Calculated properties

ordered Mg0.5Hg0.5Se (space group P1), Au_Hg defect (site 2 of 2), 25% Au-doped by r2SCAN+D4 -> calculated ε(lowest unoccupied) − ε(highest occupied) 0.433 eV
Ga4Ru4Ba3 (space group I-42m), neutral O_i defect, supercell of 33 atoms by DFT-PBEsol -> calculated ε(lowest unoccupied) − ε(highest occupied) 0.000 eV
In4Al2As5Sb (space group P3m1), neutral In-on-As antisite (site 1 of 5), 36-atom cell by rMS-RPBEl (remark: doubtful: the moment doesn't fit the electron count, so bands are partly filled on this k-mesh) -> calculated ε(lowest unoccupied) − ε(highest occupied) 0.000 eV
Ga6AlAs5Sb2 (space group I-4m2), neutral As vacancy (site 3 of 3), 28-atom cell by DFT-HSE06 (remark: doubtful: a missing or small moment may come from starting with too little spin, or none) -> calculated ε(lowest unoccupied) − ε(highest occupied) 0.000 eV, net spin magnetic moment per cell 0.000 μ_B, highest spin magnetic moment among all atomic sites 0.000 μ_B
TiS2 (space group I4_1/amd), In_Ti defect, site fraction 1/8 by rev-vdW-DF2 -> calculated ε(lowest unoccupied) − ε(highest occupied) 0.000 eV
ZnCdMg2Se4 (space group P3m1), neutral V_Cd defect, supercell of 32 atoms by DFT-PBEsol -> calculated ε(lowest unoccupied) − ε(highest occupied) 0.000 eV
stannite-type SnHgCu2Te4, Pd_Hg defect, site fraction 1/4 by BEEF-vdW -> calculated ε(lowest unoccupied) − ε(highest occupied) 0.000 eV
layered hexagonal MoMgN2, Ni_Mo defect, site fraction 1/8 by DFT-r2SCAN -> calculated ε(lowest unoccupied) − ε(highest occupied) 0.000 eV
Ga4As3Sb (space group C2221), Si substituting for As (site 1 of 2), 1 in 12 by DFT (LDA) -> calculated ε(lowest unoccupied) − ε(highest occupied) 0.000 eV
CuSiO3 (space group Pmma), Mg_Si defect, 12.5% Mg-doped by rVV10 (remark: not the ground state) -> calculated ε(lowest unoccupied) − ε(highest occupied) 0.096 eV
GaAlPSb (space group P2/m), neutral P-on-Sb antisite, 32-atom cell by OFR2 -> calculated ε(lowest unoccupied) − ε(highest occupied) 0.000 eV
GeSeTe (space group C2), neutral Te_Se defect, supercell of 36 atoms by optB86b-vdW -> calculated ε(lowest unoccupied) − ε(highest occupied) 0.179 eV